DFT results

orthorhombic Hg$_{3}$MoN$_{4}$ (mercury molybdenum nitride) (#31) was studied in PET-OMat-S (machine-learned potential), where its modulus of rigidity (Hill average) equals 22.60 GPa, its E$_{VRH}$ equals 62.82 GPa, its Poisson's ratio (Hill) equals 0.390, its longitudinal sound speed in the polycrystalline material equals 3.630 km s⁻¹, its shear sound speed (polycrystalline) equals 1.544 km s⁻¹ and its Debye temperature (elastic) equals 204.1 K.
tetragonal La$_{2}$AsO$_{2}$ (#139) was studied in SevenNet-l3i5 (machine-learned potential), where its modulus of rigidity (Hill average) equals 27.66 GPa, its E$_{VRH}$ equals 70.87 GPa, its second-order elastic constant C$_{11}$ equals 105.2 GPa, its second-order elastic constant C$_{12}$ equals 58.67 GPa, its second-order elastic constant C$_{13}$ equals 18.68 GPa and its second-order elastic constant C$_{33}$ equals 93.33 GPa.
CaCu3Si3GeO12 (R-3) was studied in MACE-MPA-0 (machine-learned potential), where its modulus of rigidity (Hill average) equals 140.3 GPa, its E$_{VRH}$ equals 350.2 GPa, its Γ-point frequency of the computational cell's topmost phonon branch equals 688.6 cm-1, its excess enthalpy over a mechanical mixture of Im-3 CaCu$_{3}$Ge$_{4}$O$_{12}$ and Im-3 CaCu$_{3}$Si$_{4}$O$_{12}$ equals 3.011 meV/atom, its Poisson's ratio (Hill) equals 0.248 and its longitudinal sound speed in the polycrystalline material equals 8.860 km s⁻¹.
trigonal KAgPtF$_{6}$ (potassium silver platinum fluoride) (#149) was studied in PET-MAD-S 1.6 (machine-learned potential), where its modulus of rigidity (Hill average) equals 6.88 GPa, its E$_{VRH}$ equals 18.89 GPa, its second-order elastic constant C$_{11}$ equals 46.59 GPa, its second-order elastic constant C$_{12}$ equals 38.14 GPa, its second-order elastic constant C$_{13}$ equals 17.85 GPa and its second-order elastic constant C$_{33}$ equals 20.96 GPa.
rhombohedral Sc-Hf-Co compound ScHf$_{3}$Co$_{8}$ (#160) was studied in MACE-MPA-0 (machine-learned potential), where its modulus of rigidity (Hill average) equals 53.12 GPa, its E$_{VRH}$ equals 144.4 GPa, its second-order elastic constant C$_{11}$ equals 245.1 GPa, its second-order elastic constant C$_{12}$ equals 135.9 GPa, its second-order elastic constant C$_{13}$ equals 130.8 GPa and its second-order elastic constant C$_{33}$ equals 251.0 GPa.
Within PET-MAD-S 1.6+D3(BJ) (machine-learned potential), cubic Cs$_{2}$PbHgCl$_{6}$ (cesium lead mercury chloride) (#225) is found to have a modulus of rigidity (Hill average) of 10.16 GPa, an E$_{VRH}$ of 27.33 GPa, a second-order elastic constant C$_{11}$ of 47.18 GPa, a second-order elastic constant C$_{12}$ of 20.44 GPa, a second-order elastic constant C$_{44}$ of 8.45 GPa and a Poisson's ratio (Hill) of 0.345.
Within EAM (force field), Pd3Pt3Ag2 (P2/m) is found to have a modulus of rigidity (Hill average) of 52.93 GPa, an E$_{VRH}$ of 145.5 GPa, a Γ-point frequency of the computational cell's topmost phonon branch of 219.1 cm-1, an excess enthalpy over a mechanical mixture of R-3m Pt$_{3}$Ag and R-3m Pd$_{3}$Ag of 27.46 meV/atom, a Poisson's ratio (Hill) of 0.375 and a longitudinal sound speed in the polycrystalline material of 4.144 km s⁻¹.
YPtP (P-6m2) was studied in PET-OMat-S (machine-learned potential), where its modulus of rigidity (Hill average) equals 47.94 GPa, its E$_{VRH}$ equals 127.4 GPa, its second-order elastic constant C$_{11}$ equals 225.4 GPa, its second-order elastic constant C$_{12}$ equals 141.4 GPa, its second-order elastic constant C$_{13}$ equals 81.01 GPa and its second-order elastic constant C$_{33}$ equals 134.3 GPa.
MoP2 (C2/m) was studied in PET-OMAD-S (machine-learned potential), where its modulus of rigidity (Hill average) equals 105.4 GPa, its E$_{VRH}$ equals 264.4 GPa, its Poisson's ratio (Hill) equals 0.254, its longitudinal sound speed in the polycrystalline material equals 7.238 km s⁻¹, its shear sound speed (polycrystalline) equals 4.156 km s⁻¹ and its Debye temperature (elastic) equals 566.0 K.
trigonal ScTi$_{2}$N$_{3}$ (scandium titanium nitride) (#164) was studied in PET-OMAD-S (machine-learned potential), where its modulus of rigidity (Hill average) equals 176.4 GPa, its E$_{VRH}$ equals 424.3 GPa, its second-order elastic constant C$_{11}$ equals 457.9 GPa, its second-order elastic constant C$_{12}$ equals 110.7 GPa, its second-order elastic constant C$_{13}$ equals 139.3 GPa and its second-order elastic constant C$_{33}$ equals 448.6 GPa.
Within SevenNet-0 (machine-learned potential), Ba4Ag (Pm-3m) is found to have a modulus of rigidity (Hill average) of 8.61 GPa, an E$_{VRH}$ of 20.06 GPa, a second-order elastic constant C$_{11}$ of 26.44 GPa, a second-order elastic constant C$_{12}$ of 1.73 GPa, a second-order elastic constant C$_{44}$ of 6.74 GPa and a Poisson's ratio (Hill) of 0.164.
Within PET-OMat-S (machine-learned potential), IrSnSe (P21/c) is found to have a modulus of rigidity (Hill average) of 68.43 GPa, an E$_{VRH}$ of 171.2 GPa, a Poisson's ratio (Hill) of 0.251, a longitudinal sound speed in the polycrystalline material of 4.460 km s⁻¹, a shear sound speed (polycrystalline) of 2.572 km s⁻¹ and a Debye temperature (elastic) of 308.8 K.
Sr4HfGe3O12 (P-1) was studied in DFT-r2SCAN, where its modulus of rigidity (Hill average) equals 117.7 GPa, its E$_{VRH}$ equals 290.9 GPa, its Poisson's ratio (Hill) equals 0.235, its longitudinal sound speed in the polycrystalline material equals 7.145 km s⁻¹ and its shear sound speed (polycrystalline) equals 4.202 km s⁻¹.
Within PET-OMat-S (machine-learned potential), orthorhombic Hf$_{3}$Ru$_{2}$NiGa$_{2}$Al (#38) is found to have a modulus of rigidity (Hill average) of 56.42 GPa, an E$_{VRH}$ of 150.4 GPa, a Γ-point frequency of the computational cell's topmost phonon branch of 295.3 cm-1, a Poisson's ratio (Hill) of 0.333, a longitudinal sound speed in the polycrystalline material of 4.567 km s⁻¹ and a shear sound speed (polycrystalline) of 2.285 km s⁻¹.
Within MACE-MPA-0 (machine-learned potential), SrWNiAs2 (I-4m2) is found to have a modulus of rigidity (Hill average) of 24.05 GPa, an E$_{VRH}$ of 65.08 GPa, a second-order elastic constant C$_{11}$ of 113.8 GPa, a second-order elastic constant C$_{12}$ of 66.16 GPa, a second-order elastic constant C$_{13}$ of 55.40 GPa and a second-order elastic constant C$_{33}$ of 90.97 GPa.
Within DFT-r2SCAN, orthorhombic Ga$_{4}$N$_{3}$P (#38) is found to have a modulus of rigidity (Hill average) of 83.76 GPa, an E$_{VRH}$ of 211.4 GPa, a Poisson's ratio (Hill) of 0.262, an estimated Vickers hardness (empirical correlation) of 12.65 GPa, a longitudinal sound speed in the polycrystalline material of 6.923 km s⁻¹ and a shear sound speed (polycrystalline) of 3.931 km s⁻¹.